Simulation summary

| Compound | Space group | Method | Ratio of the lowest phonon gap's upper edge to its lower (1 if there is no gap) by r2SCAN | Zero-point energy by r2SCAN [meV per atom] | Vibrational entropy at 298 K by r2SCAN [J/(mol K)] |
|---|---|---|---|---|---|
| cubic HfSc₃N₄ | Pm3̄m, no. 221 | r2SCAN, harmonic | 1.26 | 70.0 | 128.0 |